Calculated properties

When Hf2Ir3Pt3 in Pmmm, no. 47 is calculated with r²SCAN, the shear modulus G is 154 GPa, the Young's modulus is 389 GPa, the Poisson's ratio is 0.27, the crystal density is 20.2 g/cm³, the bulk modulus is 277 GPa and the Ranganathan–Ostoja-Starzewski anisotropy index is 0.26. We ran r²SCAN+U on VO in Pmmn and found that its shear modulus G is 105 GPa, its Young's modulus is 264 GPa, its Poisson's ratio is 0.26, its crystal density is 5.55 g/cm³, its bulk modulus is 178 GPa and its Ranganathan–Ostoja-Starzewski anisotropy index is 1.5. Measurements on VO (rock-salt, Fm-3m) find a density of 5.758 g/cm³ (287 K).